Simulation summary

According to r2SCAN+rVV10, orthorhombic YSc3Sb4 (Cmmm) (remark: metallic, and in good metals electrons carry most of the heat) has a Pugh's ductility index (B/G) of 1.70, a compressional wave velocity of 4.72 km/s, a shear wave velocity of 2.71 km/s, an average sound velocity of 3.01 km/s, a characteristic Debye temperature Θ of 302 K and a minimum lattice thermal conductivity κ_min of 0.64 W/mK. At the r²SCAN level, Ca2Cu4AlGe3 (P-4m2) (remark: metallic, and in good metals electrons carry most of the heat) shows a Pugh's ductility index (B/G) of 1.94, a compressional wave velocity of 5.12 km/s, a shear wave velocity of 2.83 km/s, an average sound velocity of 3.15 km/s, a characteristic Debye temperature Θ of 364 K and a minimum lattice thermal conductivity κ_min of 0.90 W/mK. At the r²SCAN level, HfNiRuGa (F-43m) (remark: metallic, and in good metals electrons carry most of the heat) shows a Pugh's ductility index (B/G) of 4.64, a compressional wave velocity of 4.57 km/s, a shear wave velocity of 1.87 km/s, an average sound velocity of 2.12 km/s, a characteristic Debye temperature Θ of 258 K and a minimum lattice thermal conductivity κ_min of 0.77 W/mK. According to r2SCAN+rVV10, trigonal Ba7AgGa5Se15 (P31c) has a Pugh's ductility index (B/G) of 2.28, a compressional wave velocity of 3.20 km/s, a shear wave velocity of 1.68 km/s, an average sound velocity of 1.88 km/s, a characteristic Debye temperature Θ of 183 K and a minimum lattice thermal conductivity κ_min of 0.39 W/mK. According to r²SCAN, tetragonal Y3ScRh4 (P4/mmm) (remark: metallic, and in good metals electrons carry most of the heat) has a Pugh's ductility index (B/G) of 3.09, a compressional wave velocity of 4.74 km/s, a shear wave velocity of 2.26 km/s, an average sound velocity of 2.54 km/s, a characteristic Debye temperature Θ of 283 K and a minimum lattice thermal conductivity κ_min of 0.72 W/mK. According to r²SCAN, perovskite LaErO3 has a Pugh's ductility index (B/G) of 2.15, a compressional wave velocity of 5.62 km/s, a shear wave velocity of 3.01 km/s, an average sound velocity of 3.36 km/s, a characteristic Debye temperature Θ of 407 K and a minimum lattice thermal conductivity κ_min of 1.1 W/mK. According to r2SCAN+rVV10, Sr2YInTe5 (Cmc21) has a Pugh's ductility index (B/G) of 1.84, a compressional wave velocity of 3.31 km/s, a shear wave velocity of 1.86 km/s, an average sound velocity of 2.07 km/s, a characteristic Debye temperature Θ of 190 K and a minimum lattice thermal conductivity κ_min of 0.37 W/mK. According to r²SCAN, hexagonal Zr6FeAs2 (P-62m) (remark: metallic, and in good metals electrons carry most of the heat) has a Pugh's ductility index (B/G) of 1.99, a compressional wave velocity of 5.34 km/s, a shear wave velocity of 2.93 km/s, an average sound velocity of 3.26 km/s, a characteristic Debye temperature Θ of 360 K and a minimum lattice thermal conductivity κ_min of 0.86 W/mK. According to r2SCAN+rVV10, triclinic C12H18Cl2N2O2 (P-1) has a Pugh's ductility index (B/G) of 2.41, a compressional wave velocity of 3.92 km/s, a shear wave velocity of 2.03 km/s, an average sound velocity of 2.27 km/s, a characteristic Debye temperature Θ of 321 K and a minimum lattice thermal conductivity κ_min of 1.0 W/mK. According to r²SCAN, monoclinic GdBiO3 (Cm) has a Pugh's ductility index (B/G) of 2.18, a compressional wave velocity of 3.53 km/s, a shear wave velocity of 1.88 km/s, an average sound velocity of 2.10 km/s, a characteristic Debye temperature Θ of 242 K and a minimum lattice thermal conductivity κ_min of 0.61 W/mK. At the r²SCAN level, orthorhombic AgN3O4 (Pbca) shows a Pugh's ductility index (B/G) of 3.17, a compressional wave velocity of 2.96 km/s, a shear wave velocity of 1.39 km/s, an average sound velocity of 1.57 km/s, a characteristic Debye temperature Θ of 202 K and a minimum lattice thermal conductivity κ_min of 0.60 W/mK. According to r²SCAN, orthorhombic Pd5Cu6Au (Cmmm) (remark: metallic, and in good metals electrons carry most of the heat) has a Pugh's ductility index (B/G) of 3.35, a compressional wave velocity of 4.58 km/s, a shear wave velocity of 2.12 km/s, an average sound velocity of 2.39 km/s, a characteristic Debye temperature Θ of 299 K and a minimum lattice thermal conductivity κ_min of 0.87 W/mK.